First-principles data

Within r²SCAN, orthorhombic Na4In2O [Cmmm, No. 65] is found to have a cell volume V of 334.0 Å³ and a number of atoms in the cell of 14.
triclinic CaMo2O7 [P-1, No. 2] was studied in r²SCAN, where its unit cell volume equals 317.6 Å³ and its number of formula units Z equals 2.
tetragonal Co4Zn [I4/m, No. 87] was studied in r²SCAN, where its cell volume (10 atoms) equals 112.5 Å³.
Within r²SCAN, monoclinic MgBeS4 [P21/c, No. 14] is found to have a volume of the unit cell of 197.8 Å³ and a number of atoms in the cell of 12.
monoclinic La3NOS2 [C2/m, No. 12] was studied in r2SCAN+D3(BJ), where its volume of the conventional unit cell equals 637.9 Å³, its number of atoms in the cell equals 28 and its volume per atom equals 22.78 Å³.
orthorhombic V2Ni [Fmmm, No. 69] was studied in r2SCAN-L, where its conventional cell volume equals 147.6 Å³ and its number of formula units Z equals 4.
Within HISS+SOC, HgTl2PbBr4 [C2/m] is found to have a volume of the unit cell of 554.3 Å³ and a number of formula units Z of 2.
Within r²SCAN, rhombohedral Cu3ZnS8 [R-3, No. 148] is found to have a volume of the conventional unit cell (hexagonal axes) of 593.6 Å³, a number of atoms in the cell of 36 and a volume per atom of 16.49 Å³.
tetragonal CdAs2 [I4122, No. 98] was studied in r2SCAN+D4, where its unit cell volume (Z = 4) equals 300.0 Å³ and its volume per atom equals 25.00 Å³.
Within HSE, trigonal Sr2MgS3 [P-3m1, No. 164] is found to have a unit cell volume (6 atoms) of 143.4 Å³ and a volume per atom of 23.89 Å³.
orthorhombic In7AlSb8 [Amm2, No. 38] was studied in r²SCAN, where its volume of the unit cell equals 1101 Å³ and its number of formula units Z equals 2.
C15 HoPt2 was studied in PBE0, where its unit cell volume (24 atoms) equals 439.7 Å³.